Zn7CoTe8 [P-4m2]; r2SCAN+rVV10; magnetic moment per formula unit 0.00 μB
cesium potassium vanadium iodide Cs2KVI6 [Fm-3m]; GGA-PBEsol (remark: another spin order may be lower); magnetic moment per formula unit 2.0 μB
thulium copper germanide TmCu4Ge2 [P42/mnm]; r²SCAN (remark: 4f moments left out); magnetic moment 0.00 μB per formula unit
In2SbSe5 [C2/m]; r²SCAN; net magnetic moment 0.00 μB per formula unit
Gd2TeS2 [Immm]; r²SCAN; magnetic moment per formula unit 0.00 μB
tantalum rhenium boride Ta3ReB4 [Immm]; GGA-PBE; net magnetic moment per f.u. 0.00 μ_B
LaPdMnGe2 [F222]; GGA-PBEsol (remark: another spin order may be lower); total magnetic moment 3.70 μB/formula unit
strontium nickel nitride Sr8Ni3N8 [C2/m]; r²SCAN; net magnetic moment 0.00 μB/formula unit